Simulation summary

1. AlKTe2 (space group I4/mcm, #140): GGA-PBE magnetic moment per formula unit 0.00 μB
2. Cd2In3O12Sn3 (space group R3, #146): r²SCAN magnetic moment per formula unit 0.00 μB